Computed values

Compound & Space group & Theory & Remark & Result \\
\hline
orthorhombic TaAlRu & Pmma, no. 51 & r2SCAN+D3(BJ)-ATM & - & unit cell volume (24 atoms) 367.9 Å³; volume per atom 15.33 Å³ \\
tetragonal YNi$_2$Ge$_2$ & I4/mmm, no. 139 & DFT-PBEsol & - & unit cell volume (Z = 2) 156.1 Å³ \\
trigonal Ga$_2$AlN$_3$ & P3m1, no. 156 & r2SCAN+D3(BJ) & - & unit cell volume 67.21 Å³; number of formula units Z 1; volume per atom 11.20 Å³ \\
arsenolite (As4O6) & Fd-3m & r2SCAN+rVV10 & - & unit cell volume (Z = 8) 1300 Å³ \\
RbCaH2F & P4/mmm & hybrid DFT (HSE06) & - & unit cell volume 91.50 Å³; number of formula units Z 1 \\
hexagonal InAlTe$_3$ & P6$_3$/mmc, no. 194 & PBE+D3(BJ) & - & unit cell volume 310.6 Å³; number of formula units Z 2 \\
orthorhombic MgZn$_3$Te$_3$Se & Amm2, no. 38 & DFT (LDA) & - & unit cell volume 435.3 Å³; number of formula units Z 2; volume per atom 27.21 Å³ \\
tetragonal HfMoGa & I4mm, no. 107 & DFT-PBEsol & - & unit cell volume (Z = 2) 100.9 Å³ \\
Ca3PBrCl2 & P4/mmm & DFT (r2SCAN) & - & unit cell volume 190.2 Å³; number of formula units Z 1 \\
orthorhombic Ba$_4$Ru$_3$O$_{10}$ & Cmce, no. 64 & r2SCAN+D4 & - & unit cell volume 996.9 Å³; number of formula units Z 4 \\
rhombohedral CsCu$_3$CdF$_{12}$ & R$\bar{3}$m, no. 166 & hybrid DFT (HSE06) & - & unit cell volume (hexagonal axes, Z = 6) 1691 Å³ \\
Ir12Ni3Ru & Immm & DFT-PBEsol & - & unit cell volume (32 atoms) 429.7 Å³ \\
cubic Li$_3$PO$_4$ & P$\bar{4}$3m, no. 215 & DFT (r2SCAN) & - & unit cell volume (Z = 1) 121.5 Å³ \\
hexagonal TaReTe$_4$ & P$\bar{6}$m2, no. 187 & rev-vdW-DF2 & - & unit cell volume (Z = 1) 156.6 Å³; volume per atom 26.10 Å³ \\
tetragonal LaYAg$_2$ & P4/mmm, no. 123 & PET-OMat-S (machine-learned potential) & - & unit cell volume 104.5 Å³; number of formula units Z 1; volume per atom 26.13 Å³ \\
monoclinic CuVO$_3$ & P2$_1$/m, no. 11 & DFT (r2SCAN) & - & unit cell volume 219.0 Å³; number of atoms in the cell 20 \\
hexagonal perovskite Ba$_5$Ta$_4$O$_{15}$ & - & DFT-PBE & - & unit cell volume 352.8 Å³; number of formula units Z 1; volume per atom 14.70 Å³ \\
Lu2Si2O7 & P21/c & hybrid DFT (HSE06) & - & unit cell volume 274.9 Å³; number of formula units Z 2 \\
CrB-type ThIr & - & DFT-PBE & - & unit cell volume 189.0 Å³; number of atoms in the cell 8 \\
tetragonal Na$_2$LiTaS$_4$ & P$\bar{4}$2m, no. 111 & optB86b-vdW & - & unit cell volume 280.2 Å³; number of formula units Z 1 \\
tetragonal InSb & I4$_1$/amd, no. 141 & hybrid DFT (HSE06) & doubtful: it relaxed to a cell whose proportions differ from the given one's by over 8% & unit cell volume (8 atoms) 214.3 Å³ \\
NdC3O6H3 & R3m, rhombohedral & DFT-PBEsol & - & unit cell volume (hexagonal axes) 388.4 Å³; number of atoms in the cell 39 \\
Y3GaN & Pm-3m & DFT (r2SCAN) & - & unit cell volume 106.3 Å³; number of atoms in the cell 5; volume per atom 21.25 Å³ \\
Ti2CoGe & F-43m & DFT (r2SCAN) & - & unit cell volume (16 atoms) 223.4 Å³ \\